{"compound": "Pt₂Cu₃", "space_group": "R3̄m, No. 166", "method": "PET-OMat-S (machine-learned potential)", "shear modulus (Hill average) [GPa]": 67.95, "Young's modulus (Hill average) [GPa]": 181.1, "elastic constant C11 [GPa]": 317.0, "elastic constant C12 [GPa]": 124.0, "elastic constant C13 [GPa]": 123.6, "elastic constant C33 [GPa]": 257.1}
{"compound": "C7H14AgF3O3S4Si", "space_group": "P21", "method": "r2SCAN with spin–orbit coupling", "valence spin splitting [meV]": 0.00, "conduction spin splitting [meV]": 2}